| crystal | symmetry | case | functional | result |
|---|---|---|---|---|
| MnPd₈Ga₂ | C2/m | - | r2SCAN | electrons per atom (filled shells, Ga 4p) 2.0; band centre from the Fermi level (filled shells, Ga 4p) -3.95 eV |
| Cs₂MoO₂S₂ | P2₁/c | - | HSE06 | calculated least direct gap 3.36 eV; calculated band gap with spin-orbit coupling 3.34 eV |
| Tl3Cr2O8 | R-3m | - | r²SCAN+rVV10 | energy above hull 28 meV/atom; cohesive energy 4.40 eV/atom; density 7.07 g/cm³; formation energy with spin-orbit coupling -1.481 eV/atom |
| WMn | Pm3̄m | j: 1.0, double counting: fixed, bands: r2scan, kelvin: 600 | r²SCAN+DMFT at 600 K with J = 1 eV and a fixed double counting | magnetic ions' share of the states at the poorer edge of the gap by DMFT, taken as 0 if there is no gap or a wide band sets it 0.00 % |
| K₃AgO₂ | Ibam | - | r²SCAN shifted to the HSE06 gap | refractive index at 589 nm (along a) 1.93; refractive index at 589 nm (along b) 1.94; refractive index at 589 nm (along c) 1.91 |
| TlMnAlF₆ | P312 | - | r²SCAN+U | magnetisation 0.40 T |
| ScIr2Al2 | P4/mbm | - | r2SCAN | nearest neighbours (Ir–Al) 2.54 Å; nearest neighbours (Sc–Sc) 2.83 Å |
| HfS3 | Cmcm | Se on S's site, site 8g at 0.2 0.91 0.25 | r²SCAN+rVV10 with HSE06 band edges | transition level above valence band (0/-2) 1.67 eV; transition level below conduction band (0/-2) 0.12 eV |
| CuNi₃Te₄ | C2/m | - | r²SCAN+rVV10 | calculated band gap 0.00 eV |
| Ti₃Ir₂Cu | Cmmm | - | r2SCAN | interband ε2 (0.5 eV) 45; interband ε2 (0.75 eV) 40; interband ε2 (1 eV) 39; interband ε2 (1.25 eV) 40; interband ε2 (1.5 eV) 33; interband ε2 (2 eV) 20 |
| K₃Pm₂TmTe₆ | C2/m | - | r²SCAN+rVV10 | formation energy -1.66 eV per atom |
| Na₂ZnSiO₄ | Pc | - | r2SCAN | strongest Raman line 394 cm-1; strongest Raman line percent of area 34; strongest Raman line efficiency 24 ×10⁻⁹ per cm per sr; total Raman efficiency 71 ×10⁻⁹ per cm per sr; mean electronic permittivity 2.63 |